Calculated properties

CaCu4P2 in P21/c (spin-orbit: if heavy) was studied in r2SCAN, where its ω_log equals 14.5 meV and its λ × mean-squared phonon energy from r2SCAN (SOC correction included, if any) equals 157 meV². Within PBEsol, ZnTi3N2 in P63/mmc is found to have an ω_log of 19.9 meV, a London magnetic penetration depth of the defect-free crystal of 89 nm, a superconducting coherence length in the clean limit of 2915 nm, a superconducting gap variation over the Fermi surface of 397 % and a λ × mean-squared phonon energy of 393 meV².